Simulation summary

Formula & Symmetry & Theory & Result \\
\hline
α-sodium disulfide & - & PBE+D3 & cell volume V (12 atoms) 265.8 Å³; volume per atom 22.15 Å³ \\
scheelite SrWO4 & I41/a & r2SCANh & cell volume V (24 atoms) 350.2 Å³ \\
Ir3TeBr7 & Cm, monoclinic & r2SCAN+rVV10 & unit-cell volume (22 atoms) 574.4 Å³; volume per atom 26.11 Å³ \\
SrAuSi3 & I4mm, tetragonal & PBE+D4 & cell volume V (Z = 2) 189.6 Å³ \\
Co4RhIr & P4/mmm, tetragonal & r2SCAN & unit cell volume 73.68 Å³; number of atoms in the cell 6; volume per atom 12.28 Å³ \\
TaMo6 & R-3m, rhombohedral & HSE06 & volume of the conventional unit cell (hexagonal axes, 21 atoms) 330.4 Å³ \\
Ru3RhAl4 & Pmmm, orthorhombic & OFR2 & volume of the unit cell (Z = 1) 105.3 Å³; volume per atom 13.16 Å³ \\
Mn3Al4Ge2 & Immm, orthorhombic & r2SCAN & volume of the conventional unit cell 254.9 Å³; number of atoms in the cell 18 \\
ZnGeO3 (zinc metagermanate) & R32, rhombohedral & PBEsol & unit-cell volume (hexagonal axes, Z = 6) 294.8 Å³ \\
Tl2AgScCl6 & I4/m, tetragonal & r2SCAN+rVV10 & unit cell volume 522.0 Å³; number of atoms in the cell 20; volume per atom 26.10 Å³ \\
Cs2MgGe3Se8 & P212121 & BEEF-vdW & volume of the conventional unit cell (56 atoms) 1968 Å³ \\
Sr2TiZrO6 & P4/mcc, tetragonal & PBEsol & volume of the conventional unit cell 255.9 Å³; number of formula units Z 2 \\
Mg2Nb2Zr & I4/mmm & PBEsol & volume of the conventional unit cell 195.9 Å³; number of atoms in the cell 10; volume per atom 19.59 Å³ \\
Sr3NbHf2O9 & P4/mmm & PBEsol & unit cell volume (Z = 1) 202.5 Å³ \\
MgAl2S4 (magnesium thioaluminate) & R-3m, rhombohedral & PBEsol+D3 & unit cell volume (hexagonal axes) 421.2 Å³; number of formula units Z 3 \\
CrSCl & F-43m & r2SCAN+rVV10 & volume of the conventional unit cell 959.5 Å³; number of atoms in the cell 48 \\
Li2B12H12 & P21/c, monoclinic & r2SCAN & cell volume V 462.3 Å³; number of atoms in the cell 52 \\
Zr2TiPd2Si3 & Cmc21, orthorhombic & HSE06 & volume of the unit cell 515.1 Å³; number of formula units Z 4 \\
HfTaN & P4/nmm, tetragonal & BEEF-vdW & cell volume V (6 atoms) 85.62 Å³ \\
Cd3SeTe2 & P3m1, trigonal & PET-OMat-S (machine-learned potential) & unit cell volume 204.9 Å³; number of formula units Z 1 \\
SrLaMnTaO6 & P21 & r2SCAN+U & unit cell volume (Z = 2) 265.6 Å³; volume per atom 13.28 Å³ \\
Sb2O3 & Fd-3m & PBE & unit cell volume 1548 Å³; number of atoms in the cell 80 \\
AgAlS2 (silver aluminum sulfide) & P3m1, trigonal & r2SCAN & volume of the unit cell 73.41 Å³; number of atoms in the cell 4 \\
KSbTe2 & R-3m, rhombohedral & PBEsol & volume of the unit cell (hexagonal axes) 414.5 Å³; number of formula units Z 3 \\